{"formula": "CaGeTe₂", "sg": "Pm", "xc": "r²SCAN and r²SCAN+rVV10", "remark": "signs depend on the cell's orientation", "linear electrooptic coefficient r62 (ionic term) [pm/V]": -40.3, "linear electrooptic coefficient r33 (ionic term) [pm/V]": 12.7, "linear electrooptic coefficient r11 (ionic term) [pm/V]": -8.98, "linear electrooptic coefficient r21 (ionic term) [pm/V]": -2.22, "linear electrooptic coefficient r31 (ionic term) [pm/V]": 4.31, "linear electrooptic coefficient r13 (ionic term) [pm/V]": -3.09}